r2SCAN+rVV10 shifted to the HSE06 gap predicts that HfSnTe3 in Pnma has a real part of the refractive index for E ∥ a at 589 nm of 4.68, a refractive index for 589 nm light polarised parallel to the b-axis of 3.64 and an index of refraction along c at a wavelength of 589 nm of 4.65.
r2SCAN gives a neutral vacancy on the Ge sublattice (site 5 of 8) in monoclinic Ge₄Si in Cm (Ge-rich environment, 50 atoms per supercell) an E_form of 3.28 eV.
r2SCAN+U predicts that orthorhombic lithium nickel manganese oxide Li₂NiMn₂O₆ in Cmce has an energy above the convex hull of 85 meV per atom and a density of 4.27 g cm⁻³.
PET-OMat-S (machine-learned potential) predicts that orthorhombic scandium ruthenium rhodium boride ScRu₂RhB₂ in Cmmm has a volume per atom of 12.7 Å³ per atom.
vdW-DF3-opt2 gives Ac2OTe4 in Amm2 a volume per atom of 30.6 Å³ per atom.
r2SCAN+D3(BJ) predicts that Lu2PbI2 in R-3m has a lowest zone-center optical phonon frequency (negative if imaginary) of 55.87 cm⁻¹.
r2SCAN+rVV10 gives tetragonal mercury beryllium telluride HgBeTe₂ in P-4m2 an average net Bader charge per Hg atom of 0.15 e, an average net Bader charge per Be atom of 1.55 e and an average net Bader charge per Te atom of -0.85 e.
r2SCAN predicts that monoclinic cesium copper titanium fluoride Cs₂Cu₃TiF₁₂ in P2₁/c has an elastic stiffness C46 of -4.0 GPa.